Calculated properties

1. SrCa(O2)2 in C2/m: DFT-HSE06 theoretical band gap 4.89 eV